DFT results

[r²SCAN with HSE06 band edges] YP5 (P2_1/m, No. 11), arsenic replacing phosphorus, Wyckoff 2e, fractional coordinates (0.28, 0.25, 0.89), defect formation energy minimized over allowed chemical potentials: formation energy with Fermi level at valence band top (charge 0) = 0.10 eV
[r²SCAN+U] CaMnSnO4 (Imma, No. 74): elastic constant (C11) = 227 GPa, elastic constant (C12) = 68.9 GPa, elastic constant (C13) = 108 GPa, elastic constant (C22) = 174 GPa, elastic constant (C23) = 123 GPa, elastic constant (C33) = 165 GPa
[r²SCAN with HSE06 band edges] AuInS (P2_1/c, No. 14), indium-on-gold antisite defect, at the allowed chemical potentials that minimize its formation energy: formation energy with Fermi level in mid gap = 1.08 eV
[r2SCAN] LaAg2GaGe (P4/nmm, No. 129): mean Bader charge (La) = 1.58 e, mean Bader charge (Ag) = -0.53 e, mean Bader charge (Ga) = 0.01 e, mean Bader charge (Ge) = -0.53 e
[r2SCAN] MgMn2HfO6 (R3, No. 146): net magnetic moment = 0.80 μB/atom
[r2SCAN] Ba2Au6Ge3 (P31m, No. 157), neutral germanium vacancy, 33-atom simulation cell: mean outward shift of the defect site's first shell of neighbours = -0.100 Å, largest shift of a host atom = 1.621 Å
[r2SCAN] Li6UO6 (R-3m, No. 166): density = 4.20 g/cm³, energy above competing phases = -25 meV/atom, cohesive energy = 5.03 eV/atom
[r²SCAN with spin–orbit coupling] C17H14ClFN2O (P-1, No. 2): valence spin splitting = 0.00 meV, valence spin splitting coefficient α = 0.00 eV Å, conduction spin splitting = 0.00 meV, conduction spin splitting coefficient α = 0.00 eV Å
[LDA] YK2BiSeS3 (Pm, No. 6): computed smallest direct gap = 2.026 eV
[r2SCAN] Ti6CoSe2 (P-62m, No. 189): wavelength (dip in reflectance) = 470 nm, reflectance (dip in reflectance) = 48 %
[HSE06 with spin–orbit coupling] Ba2TiSe3S (Immm, No. 71): undoped conductivity over relaxation time (c, 300 K) = 0.0010 ×10¹⁸ per Ω m s, undoped conductivity over relaxation time (c, 600 K) = 0.070 ×10¹⁸ per Ω m s, undoped conductivity over relaxation time (c, 900 K) = 0.32 ×10¹⁸ per Ω m s
[HSE06] NaHg2F8 (C2/m, No. 12): sizes of the largest moments within atomic spheres (Hg) = 0.18 μB
[r2SCAN] LiPbP3O9 (P-1): rms displacement along one axis at 298 K (Li) = 0.136 Å, rms displacement along one axis at 298 K (Pb) = 0.104 Å, rms displacement along one axis at 298 K (P) = 0.087 Å, rms displacement along one axis at 298 K (O) = 0.116 Å
[r²SCAN+rVV10] YTc2Si2 (I4/mmm, No. 139): formation energy = -0.66 eV/atom
[r2SCAN] NbMnCo4 (F-43m): plasma frequency = 3.64 eV, rms Fermi velocity = 2.73 ×10⁵ m/s, resistivity times mean free path = 11.1 ×10⁻¹⁶ Ω m², spin polarisation of current = 24 %
[r²SCAN+U+rVV10] CdCl2-type NiI2 (R-3m, No. 166), (0001) slab, outermost layer I, subsurface Ni: cleavage energy = 16.1 meV/Å², tensile surface stress averaged over directions = 0.0 N/m